First-principles data

With r2SCAN+rVV10, we obtain for Sr$_3$BSbN$_2$ (space group P2$_1$2$_1$2$_1$, orthorhombic) a density of 4.26 g/cm³, an energy above competing phases of 64 meV/atom and a cohesive energy of 4.75 eV/atom.
With r2SCAN, we obtain for perovskite calcium iridate a density of 8.15 g/cm³, an energy above competing phases of 39 meV/atom, a cohesive energy of 5.41 eV/atom and a states at Fermi level of 0.32 per eV per atom.